DFT results

* NaBa4B3N6 (Im-3m, No. 229), 300 K: r²SCAN median MFP of heat-carrying phonons 11 nm, median group speed of heat-conducting phonon modes 2.1 km s⁻¹, median lifetime of heat-carrying phonons 4.9 ps
* orthorhombic NiSi (Pnma, No. 62), 300 K: r²SCAN median MFP of heat-carrying phonons 33 nm, median group speed of heat-conducting phonon modes 3.9 km s⁻¹, median lifetime of heat-carrying phonons 7.5 ps
* Ga4AlSb5 (R3m), at 300 K: r²SCAN+rVV10 median MFP of heat-carrying phonons 590 nm, median group speed of heat-conducting phonon modes 2.2 km s⁻¹, median lifetime of heat-carrying phonons 280 ps
* K6CoSe4 (P63mc, No. 186), 300 K: r²SCAN+rVV10 median MFP of heat-carrying phonons 18 nm, median group speed of heat-conducting phonon modes 1.7 km s⁻¹, median lifetime of heat-carrying phonons 10 ps
* ordered Sn0.25Ge0.75 (P-4m2, No. 115), 600 K: r²SCAN median MFP of heat-carrying phonons 100 nm, median group speed of heat-conducting phonon modes 2.4 km s⁻¹, median lifetime of heat-carrying phonons 45 ps
* SrIn2O4 (Pnma), at 300 K: r²SCAN median MFP of heat-carrying phonons 34 nm, median group speed of heat-conducting phonon modes 2.9 km s⁻¹, median lifetime of heat-carrying phonons 10 ps
* Zr2O(AsO4)2 (C2/m, No. 12), 300 K: r²SCAN median MFP of heat-carrying phonons 13 nm, median group speed of heat-conducting phonon modes 2.7 km s⁻¹, median lifetime of heat-carrying phonons 4.1 ps
* BeCdSn2P4 (I-4, No. 82), 300 K: r²SCAN median MFP of heat-carrying phonons 390 nm, median group speed of heat-conducting phonon modes 2.5 km s⁻¹, median lifetime of heat-carrying phonons 130 ps
* CdAlBiTe (R3m, No. 160), 600 K: r²SCAN+rVV10 median MFP of heat-carrying phonons 36 nm, median group speed of heat-conducting phonon modes 1.7 km s⁻¹, median lifetime of heat-carrying phonons 22 ps
* LaCuTeS (P21/c, No. 14), 600 K: r²SCAN median MFP of heat-carrying phonons 13 nm, median group speed of heat-conducting phonon modes 2.1 km s⁻¹, median lifetime of heat-carrying phonons 6.1 ps
* SmSF (P4/nmm, No. 129), 600 K: r²SCAN median MFP of heat-carrying phonons 12 nm, median group speed of heat-conducting phonon modes 2.7 km s⁻¹, median lifetime of heat-carrying phonons 4.0 ps
* YBiO4 (P2/c), at 300 K: r²SCAN median MFP of heat-carrying phonons 12 nm, median group speed of heat-conducting phonon modes 2.6 km s⁻¹, median lifetime of heat-carrying phonons 4.9 ps
* MnB4 (Pnnm, No. 58), 600 K: r²SCAN median MFP of heat-carrying phonons 36 nm, median group speed of heat-conducting phonon modes 6.6 km s⁻¹, median lifetime of heat-carrying phonons 5.7 ps
* Ca2PdF6 (Cmce, No. 64), 300 K: r²SCAN median MFP of heat-carrying phonons 21 nm, median group speed of heat-conducting phonon modes 2.7 km s⁻¹, median lifetime of heat-carrying phonons 6.8 ps
* half-Heusler TmNiSb, 600 K: r²SCAN median MFP of heat-carrying phonons 20 nm, median group speed of heat-conducting phonon modes 2.3 km s⁻¹, median lifetime of heat-carrying phonons 8.1 ps
* Ca3CuIrO6 (C2/c, No. 15), 300 K: r²SCAN median MFP of heat-carrying phonons 21 nm, median group speed of heat-conducting phonon modes 2.9 km s⁻¹, median lifetime of heat-carrying phonons 5.3 ps